{"formula": "AgCuTiTe3", "sg": "No. 12", "case": "negative charge carriers (e⁻)", "xc": "r2SCAN+SOC", "remark": "The undoped crystal's own electrons and holes change the coefficient by 10 μV/K or more up to 10¹⁹ per cm³ at 300 K, up to 10²⁰ at 600 K and up to 10²¹ at 900 K, and the second set's often at heavier doping and lower temperature too. Those values, of which some even have their sign reversed, hang on the gap, and on giving electrons and holes the same relaxation time. r2SCAN usually makes a gap too narrow. HSE06 gives these bands a gap of 0.46 eV", "peak thermoelectric power factor per relaxation time at 300 K [×10¹⁰ W/(m K² s)]": 11, "peak thermoelectric power factor per relaxation time at 600 K [×10¹⁰ W/(m K² s)]": 14, "peak thermoelectric power factor per relaxation time at 900 K [×10¹⁰ W/(m K² s)]": 11}
{"formula": "rhombohedral Ge4As2Te7(0001) on a hexagonal MoTe2(0001) substrate", "xc": "r2SCAN+rVV10 with HSE06 band edges", "valence band step from MoTe2 to Ge4As2Te7 [eV]": 0.75, "conduction band step from MoTe2 to Ge4As2Te7 [eV]": -0.29}
{"formula": "Sr4IrO6", "sg": "No. 167", "case": "H atom occupying an O lattice site (H_O), sublattice concentration 1/24", "xc": "r2SCAN+D3(BJ)", "net spin magnetic moment per cell [Bohr magnetons]": 3, "maximum local spin moment [Bohr magnetons]": 0.503}
{"formula": "SrCuF5", "sg": "No. 15", "xc": "r²SCAN", "average Bader charge of Sr [e]": 1.75, "average Bader charge of Cu [e]": 1.78, "average Bader charge of F [e]": -0.71}
{"formula": "orthorhombic PtO2(010) on orthorhombic YCrO3(001)", "xc": "r2SCAN+rVV10", "interface separation energy [J m⁻²]": 3.61, "d_min (film–substrate) [angstrom]": 1.91, "interfacial dipole [eV]": 2.96}
{"formula": "Ho3ScO6", "sg": "R-3", "case": "(0001) surface", "xc": "r2SCAN+rVV10", "remark": "perhaps lowered by a distortion", "surface energy per unit area [J m⁻²]": 1.66}
{"formula": "YNiRh", "sg": "No. 74", "xc": "r²SCAN", "Re(ε) at 633 nm": -1.2, "dielectric loss factor ε″ at 633 nm wavelength": 23}
{"formula": "LuY7O12", "sg": "I212121", "case": "at 300 K", "xc": "r²SCAN", "phonon thermal conductivity in the a direction inside one 100 nm grain [W/(m·K)]": 5.0, "lattice contribution to the thermal conductivity along b within one grain of size 100 nm [W/(m·K)]": 5.0, "lattice contribution to the thermal conductivity along c within one grain of size 100 nm [W/(m·K)]": 4.8}
{"formula": "YIrGe2", "sg": "No. 71", "case": "negative charge carriers (e⁻)", "xc": "r2SCAN+SOC", "remark": "The undoped crystal's own electrons and holes change the coefficient by 10 μV/K or more up to 10²⁰ per cm³ at 300 K, up to 10²¹ at 600 K and up to 10²¹ at 900 K, and the second set's often at heavier doping and lower temperature too. Those values hang on the overlap, and on giving electrons and holes the same relaxation time. HSE06 gives these bands no gap", "Seebeck coefficient (1e+18 cm⁻³ doping, 600 K) [uV/K]": -10, "Seebeck coefficient (1e+19 cm⁻³ doping, 600 K) [uV/K]": -10, "Seebeck coefficient (1e+20 cm⁻³ doping, 600 K) [uV/K]": -9, "Seebeck coefficient (1e+21 cm⁻³ doping, 600 K) [uV/K]": -8}
{"formula": "Ta4MoSi3C8", "sg": "P3m1", "xc": "r²SCAN", "DOS within ~0.4 eV of EF [states/eV per atom]": 0.401}
{"formula": "TmP5", "sg": "No. 11", "case": "negative charge carriers (e⁻)", "xc": "HSE06", "Seebeck coefficient (1e+18 cm⁻³ doping, 600 K) [uV/K]": -507, "Seebeck coefficient (1e+19 cm⁻³ doping, 600 K) [uV/K]": -313, "Seebeck coefficient (1e+20 cm⁻³ doping, 600 K) [uV/K]": -133}
{"formula": "Ge2Ta2O7", "sg": "No. 36", "xc": "r2SCAN shifted to the HSE06 gap", "static index of refraction (electronic only)": 2.25, "clamped-ion dielectric permittivity ε(∞)": 5.04, "n(589 nm)": 2.33, "birefringence in the long-wavelength limit": 0.038, "Δn at 589 nm": 0.044, "Abbe number Vd": 21}
{"formula": "Cu3ZnTe4", "sg": "No. 215", "xc": "r²SCAN", "average Bader charge of Cu [e]": 0.19, "average Bader charge of Zn [e]": 0.55, "average Bader charge of Te [e]": -0.28}
{"formula": "ordered Al0.5In0.5B4P3Sb2", "sg": "No. 6", "case": "+2% [010] uniaxial strain", "xc": "r²SCAN", "E_strain [meV atom⁻¹]": 3.989, "axial stress under uniaxial loading (tensile positive) [GPa]": 3.893}
{"formula": "In2Bi(11-20) slab", "sg": "No. 194", "xc": "RPBE", "remark": "relaxed again to a volume 10% larger than its try's", "CO adsorption energy using the revised PBE functional of Hammer, Hansen and Nørskov [eV]": -0.01, "COOH adsorption energy using the revised PBE functional of Hammer, Hansen and Nørskov [eV]": 0.26, "CO adsorption energy minus COOH adsorption energy using the RPBE functional [eV]": -0.28}
{"formula": "RaSnO3", "sg": "No. 166", "xc": "r²SCAN", "rigidity modulus [GPa]": 47, "Young modulus [GPa]": 122}